First-principles data

| Formula | Space group | Case | Functional | Remark | Result |
|---|---|---|---|---|---|
| TaWS4 | No. 187 | - | r2SCAN, with independent particles | - | Im(ñ) of the film at 365 nm 1.55; thin-film refractive index (n) at λ = 365 nm 3.34 |
| ordered AlSb0.5As0.5 | No. 122 | vacant Al site | r2SCAN+rVV10 with HSE06 band edges | further charges may be stable | (2-/3-) charge transition level above the VBM 1.40 eV; (2-/3-) charge transition level below the CBM 0.43 eV |
| Cr4GaAlC2 | No. 187 | - | r²SCAN | - | chromium 3d occupation number per atom 5.1; occupied Cr 3d band centre relative to E_F -2.60 eV; gallium 4s occupation number per atom 1.1; occupied Ga 4s band centre relative to E_F -6.80 eV; gallium 4p occupation number per atom 2.2; occupied Ga 4p band centre relative to E_F -3.85 eV |
| Ba3ScZn4 | P4/mmm | - | r²SCAN | - | unscreened Drude plasma energy 3.87 eV; lowest bare plasma energy over all polarisations 2.34 eV; lowest plasmon frequency 9.64 eV; localised surface plasmon Q factor (−ε_1/ε_2) for 633 nm light 0.39; solar energy absorption of an opaque layer 38 %; visible light transmittance of a 10 nm film 36 % |
| MgZrSe2 | No. 194 | - | r²SCAN | - | enthalpy of formation -1.43 eV per atom |
| CaLa2RhO6 | No. 148 | - | GGA-PBEsol | - | net magnetic moment μ 0.10 Bohr magnetons per atom |
| Mo2IrB2 | No. 127 | - | r²SCAN | - | ħω_p 3.75 eV; rms Fermi velocity ⟨v_F²⟩^(1/2) 4.05 ×10⁵ m/s; product of electrical resistivity ρ and carrier mean free path λ 15.3 ×10⁻¹⁶ Ω m²; lowest free-carrier plasma energy 2.73 eV; maximum plasma frequency 4.17 eV; product of bulk resistivity and mean free path (ρ_0λ) along the optimal axis 12.8 ×10⁻¹⁶ Ω m² |
| KCu4AsS4 | No. 4 | F on the S site, lattice site 2a (0.34 0.44 0.95), growth environment most favourable for its incorporation | r2SCAN with HSE06 band edges | - | defect formation energy ΔH_D,q (q = +1, E_F = E_V) 0.76 eV; defect formation energy ΔH_D,q (q = -1, E_F = E_V) 2.88 eV |
| cubic KCl(100)/cubic CsF(100) junction | - | - | r2SCAN+rVV10 | - | work per unit area to separate the interface into two free surfaces 0.354 J/m^2; minimum interfacial distance 2.85 Å; interfacial dipole energy 1.80 eV |
| tetragonal CuInSe2(103)/tetragonal ScVO4(101) junction | - | - | r2SCAN+rVV10 | - | work per unit area to separate the interface into two free surfaces 0.69 J/m^2; minimum interfacial distance 2.00 Å; interfacial dipole energy 1.51 eV |
| cubic GeTe(100)/tetragonal AgAlS2(101) junction | - | - | r2SCAN+rVV10 | - | work per unit area to separate the interface into two free surfaces 0.46 J/m^2; minimum interfacial distance 2.50 Å; interfacial dipole energy -0.46 eV |
| Hf2Zn3Al3 | No. 47 | - | revTPSS | - | average DOS within approximately ±0.2 eV of the Fermi level 0.273 states/eV per atom |